Simulation summary

Formula & Symmetry & System & Functional & Remark & Result \\
\hline
Bi$_2$Cu$_2$O$_2$SSe & #99 & under uniaxial strain of -2.4% in the [001] direction & MACE-MPA-0+D3(BJ) (machine-learned potential) & - & lowest optical phonon at the zone centre (negative if imaginary) 52.89 cm⁻¹ \\
Cs2TlAsF6 & Fm-3m & - & r2SCAN shifted to the HSE06 gap with spin–orbit coupling & - & refractive index at long wavelengths 1.77; electronic permittivity 3.13; refractive index at 589 nm 1.83; Abbe number 14; onset of direct absorption at 1 per μm 2.96 eV; calculated onset above band gap 0.07 eV \\
CuSe$_3$Br & #53 & - & vdW-DF2 & - & calculated least direct gap 0.93 eV \\
Fe2ScF9 & P-3m1 & (0001) surface, ending in half a plane of F over Fe & r2SCAN+U & - & moment within spheres of topmost atoms (Fe) 3.80 μB \\
Ag$_2$Pd$_{15}$La$_2$ & #166 & - & r2SCAN meta-GGA & - & shear modulus 39 GPa; Young's modulus 107 GPa \\
As$_2$Se$_3$ & #12 & - & r2SCAN+rVV10 and r2SCAN & - & strongest infrared line 91 cm-1; strongest infrared line's intensity 1113 km/mol; total infrared intensity 2858 km/mol; highest polar longitudinal frequency 255 cm-1 \\
Pd$_4$Rh & #166 & - & r2SCAN meta-GGA & metallic, and in good metals electrons carry most of the heat & bulk over shear modulus 2.65; longitudinal sound speed 4.90 km/s; transverse sound speed 2.45 km/s; mean sound speed 2.75 km/s; Debye temperature 334 K; minimum lattice thermal conductivity 0.91 W/(m K) \\
SiC$_3$ & #186 & - & r2SCAN meta-GGA & - & formation energy 0.6 eV/atom \\